Calculated properties

| Compound | Space group | Theory | Result |
|---|---|---|---|
| Co8GaGe7 | R3 | DFT-r2SCAN | unit-cell volume (hexagonal axes, 48 atoms) 584.2 Å³ |
| CsNaMnCl4Br2 | No. 119 | DFT-r2SCAN | unit cell volume 514.4 Å³; number of atoms in the cell 18 |
| HfGeTe4 | No. 36 | DFT-PBE | unit cell volume 755.6 Å³; number of atoms in the cell 24 |
| B20 MnGe | - | MACE-MPA-0 (machine-learned potential) | unit cell volume 107.5 Å³; number of formula units Z 4 |
| Na3Pt4Ge4 | I-43m | DFT-r2SCAN | conventional cell volume (22 atoms) 445.1 Å³; volume per atom 20.23 Å³ |
| Y3MgH4 | No. 123 | DFT-r2SCAN | cell volume (Z = 2) 251.4 Å³; volume per atom 15.71 Å³ |
| Zr3Ir2Cu | No. 123 | SevenNet-0 (machine-learned potential) | cell volume (Z = 1) 108.0 Å³ |
| Sc3Y2N5 | No. 12 | MACE-MPA-0 (machine-learned potential) | unit cell volume (20 atoms) 257.8 Å³ |
| RbKMgSnTe4 | No. 93 | DFT (LDA) | unit cell volume 505.8 Å³; number of formula units Z 2 |
| In6Se7 | No. 11 | DFT-r2SCAN | unit-cell volume (Z = 2) 686.0 Å³ |
| AuCu3-type LaPd3 | - | DFT-r2SCAN | cell volume V (4 atoms) 74.27 Å³ |
| B6P3AsSb2 | No. 156 | MACE-MPA-0 (machine-learned potential) | unit cell volume 171.8 Å³; number of atoms in the cell 12 |